Within r2SCAN, Sc₄TiN₄ (scandium titanium nitride) [#87] is found to have a magnetic moment per atom of 0.00 μB per atom.